First-principles data

1. C6H7BrClN in Pca21, no. 29: r²SCAN+rVV10 calculated electronic band gap 4.29 eV
2. NiRh2Pd2 in P-3m1, no. 164: r2SCAN electronic density of states at the Fermi level N(E_F) 1.10 per eV per atom
3. amorphous germanium-antimony-selenium (37 at.% Ge, 31 at.% Sb and 32 at.% Se): r²SCAN with HSE06's shift (remark: a learned potential made the glass) index of refraction (n) for 1550 nm light 4.624
4. AgCd2AlTe4 in I-42m, no. 121: r²SCAN with spin–orbit coupling intrinsic a-axis thermopower at 900 K -490 uV/K, intrinsic Seebeck coefficient along the c axis at 900 K -457 uV/K
5. RuAs2(001) (Pnnm) covered by TiSi(001) (Pnma): r²SCAN+rVV10 (remark: this method failed a lab check: work of separation) work of separation 2.81 J/m²
6. Ba2In5As5 in Pnma, no. 62: r²SCAN and r²SCAN+rVV10 ion-clamped dielectric constant 12.8, ionic dielectric constant ε_ion 8.90, refractive index 3.58, double refraction 0.108, sub-bandgap reflectance 0.318, α_e 64.8 Å³ per formula unit
7. YAlCO in R-3m, no. 166: PBEsol incompressibility 163 GPa
8. Ag6InAl2 in C2/c: r2SCAN calculated electronic band gap 0.00 eV